Computed values

r²SCAN predicts that chalcopyrite GeN₂Zn (300 K) has a frequency below which heat is carried (50%) of 79 cm-1 and a frequency below which heat is carried (90%) of 166 cm-1.